Simulation summary

| compound | space group | theory | result |
|---|---|---|---|
| RbTl2SbO4 | Cm | r²SCAN | m_e* (DOS) 0.85 m_e; electron effective density of states (Nc) at 300 K 2e+19 per cm³; energy separation between the two lowest conduction bands 1.36 eV; effective mass (holes) 2.2 m_e; density-of-states mass m_d* for holes 2.8 m_e; effective valence band density of states (300 K) 1.2e+20 per cm³ |
| HfZrRuRh | F-43m | r²SCAN | 5d orbital population per Hf atom (occupied states) 2.8; centroid of the occupied Hf 5d PDOS (E_F = 0) -3.24 eV; 4d orbital population per Zr atom (occupied states) 2.9; centroid of the occupied Zr 4d PDOS (E_F = 0) -3.23 eV; 4d orbital population per Ru atom (occupied states) 7.4; centroid of the occupied Ru 4d PDOS (E_F = 0) -2.95 eV |